Calculated properties

| Formula | Space group | Theory | Result |
|---|---|---|---|
| MgMn5Se6 | C2/m | DFT (r2SCAN) | rms atomic displacement of magnesium per Cartesian direction at 0 K 0.062 Å; rms atomic displacement of manganese per Cartesian direction at 0 K 0.053 Å; rms atomic displacement of selenium per Cartesian direction at 0 K 0.043 Å |
| LaBiCu2O2S2 | P4mm, No. 99 | DFT (r2SCAN) | rms atomic displacement of lanthanum per Cartesian direction at 0 K 0.033 Å; rms atomic displacement of bismuth per Cartesian direction at 0 K 0.032 Å; rms atomic displacement of copper per Cartesian direction at 0 K 0.061 Å; rms atomic displacement of oxygen per Cartesian direction at 0 K 0.056 Å; rms atomic displacement of sulfur per Cartesian direction at 0 K 0.053 Å |